{"formula": "Hg3Te2IBr", "sg": "C2/m, #12", "xc": "r²SCAN+rVV10", "unit cell volume [Å³]": 1856, "number of formula units Z": 8, "volume per atom [Å³]": 33.15}
{"formula": "beryllia (BeO)", "sg": "P63/m, #176", "xc": "GGA-PBEsol", "unit cell volume [Å³]": 97.87, "number of atoms in the cell": 12}